Pd3CuGe2 (space group Ibam) was studied in r2SCAN, where its worst-axis resistivity scaling figure of merit ρ_0 × λ equals 15.4 ×10⁻¹⁶ Ω m². La₃Au₂ (space group No. 12) was studied in r2SCAN, where its worst-axis resistivity scaling figure of merit ρ_0 × λ equals 23.0 ×10⁻¹⁶ Ω m². Y3Co4Al4 (space group I-43m) was studied in r2SCAN (remark: With all its spins parallel, the crystal lies 9.0 meV per spin above this order in r2SCAN, which is far less than in the model. So its spins don't follow the model, and none of these values can be relied on), where its Curie-Weiss temperature θ_CW equals -174 K. Y2SeBr2 (space group R-3m) was studied in r2SCAN+rVV10, where its width of the hyperbolic region equals 1.38 eV and its average imaginary part of the interband relative permittivity (800–2500 nm) equals 5.0. C₁₅H₁₁ClO₂ (space group No. 2) was studied in r2SCAN+rVV10, where its density of states effective mass for electrons equals 6.2 m0, its conduction-band effective DOS at 300 K equals 3.9e+20 cm^-3, its splitting between the lowest and second-lowest conduction bands equals 0.18 eV, its m_h equals 4.0 m0, its density-of-states mass m_d* for holes equals 4.6 m0 and its effective density of states for holes at T = 300 K equals 2.5e+20 cm^-3. Tl₃NbSe₃S (space group No. 160) was studied in r2SCAN+rVV10, where its energy above hull (E_hull) equals 6 meV per atom, its atomisation energy per atom equals 3.83 eV atom⁻¹, its theoretical density equals 6.80 g/cm³ and its formation energy per atom including spin-orbit coupling equals -0.648 eV atom⁻¹. V₉Te₈ (space group No. 1) was studied in r2SCAN+rVV10, where its net magnetic moment μ equals 0.00 Bohr magnetons per atom. Antisite nitrogen on the boron sublattice (N_B) in zincblende BN (in the growth that favours it most) was studied in r2SCAN with HSE06 band edges, where its defect formation energy at the valence band maximum (q = +2) equals 4.62 eV, its defect formation energy at the valence band maximum (q = +1) equals 6.15 eV, its defect formation energy at the valence band maximum (q = 0) equals 9.21 eV, its defect formation energy at the valence band maximum (q = -1) equals 13.89 eV and its defect formation energy at the valence band maximum (q = -2) equals 19.42 eV. SrLaVO₄ (space group No. 63) was studied in r2SCAN, where its electronic density of states near the Fermi level (within about 0.4 eV) equals 0.237 states/eV per atom, its spin polarization near the Fermi level equals 98.52 %, its largest atomic spin magnetic moment equals 1.530 Bohr magnetons and its energy difference ΔE with respect to the Cmmm phase equals 0.72 meV per atom. Zr₄Ir₃ (space group No. 166) was studied in r2SCAN, where its 11 component of the elastic stiffness tensor in Voigt notation equals 244 GPa, its 12 component of the elastic stiffness tensor in Voigt notation equals 141 GPa, its 13 component of the elastic stiffness tensor in Voigt notation equals 137 GPa, its 33 component of the elastic stiffness tensor in Voigt notation equals 223 GPa, its 44 component of the elastic stiffness tensor in Voigt notation equals 60.2 GPa and its 14 component of the elastic stiffness tensor in Voigt notation equals 13.5 GPa. Within PET-OMat-S (machine-learned potential), AlBN₂ (space group No. 26) is found to have a volume per atom of 8.2 Å³ per atom. Within PBEsol, CuPt-ordered GaAs₀.₅Sb₀.₅ is found to have a min. optical phonon freq. at Γ (imag. as negative) of 48.04 cm⁻¹, a lattice thermal conductivity at 300 K, averaged over x, y and z of 19.88 W/mK, a κ_L perpendicular to c at 300 K of 20.76 W/mK, a c-axis phonon thermal conductivity κ_ph at T = 300 K of 18.12 W/mK and a lattice thermal conductivity (κ_xx + κ_yy + κ_zz)/3 at 300 K with one isotope per element of 20.26 W/mK.